Simulation summary

| compound | symmetry | system | theory | remark | result |
|---|---|---|---|---|---|
| Co5USi3 | P4/mmm, tetragonal | - | DFT-PBEsol | - | spin polarization near the Fermi level 30.20 %; G_Hill 79.90 GPa; polycrystalline Young's modulus (Hill) 207.9 GPa; elastic stiffness c11 285.9 GPa; elastic stiffness c12 45.13 GPa; elastic stiffness c13 176.6 GPa |
| VRb2Br5 | I4mm, tetragonal | under uniaxial strain of -2.4% in the [001] direction | WC | - | spin polarization near the Fermi level 100 %; max. atomic spin moment ms 1.829 μB |
| PbFe3Ba4O12 | Im-3m, cubic | Sr atom occupying a Ba lattice site (Sr_Ba), substituted fraction x = 1/8 | DFT-PBEsol | doubtful | spin polarization near the Fermi level -41.21 % |
| ReKF6 | Fm-3m, cubic | under uniaxial strain of +3% in the [110] direction | DFT-r2SCAN | - | spin polarization near the Fermi level 100 %; max. atomic spin moment ms 1.687 μB; strain energy 0.160 meV per atom; uniaxial stress (+ tensile, − compressive) 0.106 GPa |
| OsPbF6 | R-3m, rhombohedral | - | DFT (LDA) | - | spin polarization near the Fermi level -99.97 %; max. atomic spin moment ms 1.531 μB |
| EuPO4 (europium phosphate) | P21/c, monoclinic | neutral O-site vacancy (V_O) (site 2 of 4), supercell size: 24 atoms | DFT-HSE06 | - | spin polarization near the Fermi level 100 %; total spin magnetic moment of the cell 26 μB |
| TaVSe4 | P2/c, monoclinic | - | DFT-r2SCAN | - | spin polarization near the Fermi level 82.55 %; max. atomic spin moment ms 1.940 μB |
| NiFeSr2O6 | Fm-3m, cubic | - | DFT-HSE06 | doubtful | spin polarization near the Fermi level 68.47 % |
| AgCoRuNb | Pmmm, orthorhombic | Pt atom occupying a Ru lattice site (Pt_Ru), dopant: Pt, 25% | WC | doubtful: the average over energy may be far from the value at the Fermi level itself, and can even change the other way | spin polarization near the Fermi level -17.75 % |